Computed values

With r²SCAN on a learned potential's paths, we obtain for hydrogen vacancy diffusion in U3O8(OH)2 (space group P-1, no. 2) (ion charge: 1, path: the easiest that leads in all three directions) an energy barrier for 3D migration of 2.09 eV.
With r²SCAN+rVV10 on a learned potential's paths, we obtain for tellurium vacancy diffusion in In5Te6 (space group C2/m, no. 12) (path: the easiest that leads in all three directions) an energy barrier for 3D migration of 1.61 eV.
Calculations on chlorine vacancy diffusion in NaGaCl4 (space group P212121, no. 19) (ion charge: -1, path: the easiest that leads in all three directions) with r²SCAN+rVV10 on a learned potential's paths yield an energy barrier for 3D migration of 0.74 eV.